Simulation summary

Compound  Space group  Theory  Result
ThCr2Si2-type BaPd₂As₂  I4/mmm, no. 139  SevenNet-l3i5 (machine-learned potential)  volume of the conventional unit cell 219.4 Å³; number of formula units Z 2; volume per atom 21.94 Å³
Si₅GeP₈  Pm, no. 6  PET-OMAD-S (machine-learned potential)  volume of the conventional unit cell (14 atoms) 286.3 Å³; volume per atom 20.45 Å³
Y₂O₂(CN₂)  P3̄m1, no. 164  r²SCAN  volume of the conventional unit cell 97.37 Å³; number of formula units Z 1; volume per atom 13.91 Å³
NaAgHgTe₂  P4̄m2, no. 115  PBE+D3(BJ)  volume of the conventional unit cell (Z = 1) 149.3 Å³